Simulation summary

| Crystal | Space group | Method | Result |
|---|---|---|---|
| Ba2Cl2O2Zn | No. 139 | r2SCAN meta-GGA | volume of the unit cell (Z = 2) 285.0 Å³ |
| B2GaP2Sb | No. 156 | DFT-LDA | volume of the unit cell (Z = 1) 97.98 Å³ |